{"compound": "K3Pu2O7", "space_group": "I4/mmm", "method": "r2SCAN", "cell volume per atom [A^3/atom]": 16.5}